copper niobium sulfide (110) [P-43m] grown on silicon(110) [Fd-3m], lattice match 2 / r²SCAN+rVV10 / d_min (film–substrate): 2.22 angstrom